Simulation summary

[r2SCAN meta-GGA] ErOs2 [P63/mmc]: real relative permittivity (n² − k²) at 633 nm = -1.8, Im(ε) at 633 nm = 35
[r2SCAN meta-GGA] V5Ru6Ir [Immm]: real relative permittivity (n² − k²) at 633 nm = 10, Im(ε) at 633 nm = 50
[r2SCAN meta-GGA] Mg3Pd2CuIn3 [P-62m]: real relative permittivity (n² − k²) at 633 nm = -14, Im(ε) at 633 nm = 11
[r2SCAN+rVV10] SrAuBi [P63/mmc]: real relative permittivity (n² − k²) at 633 nm = 15, Im(ε) at 633 nm = 29
[r2SCAN meta-GGA] NiAu2Sn4 [R-3m]: real relative permittivity (n² − k²) at 633 nm = -7.7, Im(ε) at 633 nm = 28
[r2SCAN+rVV10] La6GeS5 [C2/m]: real relative permittivity (n² − k²) at 633 nm = 1.0, Im(ε) at 633 nm = 5.8
[r2SCAN meta-GGA] LaIrIn5 [P4/mmm]: real relative permittivity (n² − k²) at 633 nm = -1.4, Im(ε) at 633 nm = 22
[r2SCAN meta-GGA] NiPdP [P4/nmm]: real relative permittivity (n² − k²) at 633 nm = 0.98, Im(ε) at 633 nm = 9.4
[r2SCAN meta-GGA] Co3Rh2 [C2/m]: real relative permittivity (n² − k²) at 633 nm = -9.2, Im(ε) at 633 nm = 32
[r2SCAN meta-GGA] Y2NiIr2 [C2/c]: real relative permittivity (n² − k²) at 633 nm = -1.3, Im(ε) at 633 nm = 19
[r2SCAN meta-GGA] CrCoRuSi [F-43m]: real relative permittivity (n² − k²) at 633 nm = 21, Im(ε) at 633 nm = 16
[r2SCAN meta-GGA] Ca2Ni2Au [Immm]: real relative permittivity (n² − k²) at 633 nm = -0.49, Im(ε) at 633 nm = 15
[r2SCAN meta-GGA] Pd5AuTe [P4/mmm]: real relative permittivity (n² − k²) at 633 nm = -7.6, Im(ε) at 633 nm = 20
[r2SCAN meta-GGA] Ca3Zn2In2 [Cmmm]: real relative permittivity (n² − k²) at 633 nm = -12, Im(ε) at 633 nm = 10
[r2SCAN meta-GGA] TaVRh2 [P4/mmm]: real relative permittivity (n² − k²) at 633 nm = 3.7, Im(ε) at 633 nm = 27
[r2SCAN meta-GGA] VWCr [I4mm]: real relative permittivity (n² − k²) at 633 nm = 3.6, Im(ε) at 633 nm = 28
[r2SCAN meta-GGA] Y2MgC [P63/mmc]: real relative permittivity (n² − k²) at 633 nm = 0.52, Im(ε) at 633 nm = 12
[r2SCAN meta-GGA] Ti3Se3S [P63/m]: real relative permittivity (n² − k²) at 633 nm = 2.6, Im(ε) at 633 nm = 7.9
[r2SCAN meta-GGA] Hf2SiP3 [P-4m2]: real relative permittivity (n² − k²) at 633 nm = 11, Im(ε) at 633 nm = 15
[r2SCAN meta-GGA] Sc6PdSi2 [P-62m]: real relative permittivity (n² − k²) at 633 nm = 2.9, Im(ε) at 633 nm = 11
[r2SCAN meta-GGA] Tm5Ir3 [P63/mcm]: real relative permittivity (n² − k²) at 633 nm = -4.5, Im(ε) at 633 nm = 25
[r2SCAN meta-GGA] NbZnGaAl [I-4m2]: real relative permittivity (n² − k²) at 633 nm = 12, Im(ε) at 633 nm = 19
[r2SCAN meta-GGA] ZrSiSb [P4/nmm]: real relative permittivity (n² − k²) at 633 nm = 15, Im(ε) at 633 nm = 15
[r2SCAN meta-GGA] Cu4Au2Zn [I4/mmm]: real relative permittivity (n² − k²) at 633 nm = -14, Im(ε) at 633 nm = 11
[r2SCAN meta-GGA] PrNiB4 [I4/mmm]: real relative permittivity (n² − k²) at 633 nm = 1.8, Im(ε) at 633 nm = 16
[r2SCAN meta-GGA] Hf2ZrCo [Pnma]: real relative permittivity (n² − k²) at 633 nm = -1.1, Im(ε) at 633 nm = 23
[r2SCAN meta-GGA] Sc3Pd4In4 [Immm]: real relative permittivity (n² − k²) at 633 nm = -7.0, Im(ε) at 633 nm = 16
[r2SCAN meta-GGA] Pd4PtAu3 [I4/mmm]: real relative permittivity (n² − k²) at 633 nm = -11, Im(ε) at 633 nm = 18
[r2SCAN meta-GGA] YNi3Rh2 [Cmmm]: real relative permittivity (n² − k²) at 633 nm = -11, Im(ε) at 633 nm = 26
[r2SCAN+rVV10] Ca3Pt [Cmcm]: real relative permittivity (n² − k²) at 633 nm = -7.9, Im(ε) at 633 nm = 9.0
[r2SCAN meta-GGA] Sc3SiN [P4/mbm]: real relative permittivity (n² − k²) at 633 nm = 4.7, Im(ε) at 633 nm = 11
[r2SCAN meta-GGA] HfTaCo4 [F-43m]: real relative permittivity (n² − k²) at 633 nm = -1.1, Im(ε) at 633 nm = 32